Calculated properties

| formula | symmetry | method | result |
|---|---|---|---|
| Li4CuAlSe4 | I-42m | HSE | conventional cell volume (20 atoms) 387.6 Å³ |
| MgTi3 | Pm-3m | r²SCAN | conventional cell volume (4 atoms) 72.92 Å³; volume per atom 18.23 Å³ |
| ZrTa2Nb3 | P4/mmm | GGA-PBEsol | conventional cell volume (6 atoms) 109.6 Å³ |
| WSeO6 | P4/mmm | GGA-PBEsol | conventional cell volume 104.7 Å³; number of atoms in the cell 8; volume per atom 13.09 Å³ |
| HfZr2TiSe8 | P2/m | rev-vdW-DF2 | conventional cell volume 289.5 Å³; number of formula units Z 1 |
| FeCrV2O8 | P1 | r2SCAN+U | conventional cell volume (12 atoms) 123.1 Å³ |
| wadeite-type potassium tetrasilicate | - | DFT-LDA | conventional cell volume 348.9 Å³; number of atoms in the cell 30 |
| CrF3 | R-3c | r2SCAN-L | conventional cell volume (hexagonal axes) 283.4 Å³; number of formula units Z 6 |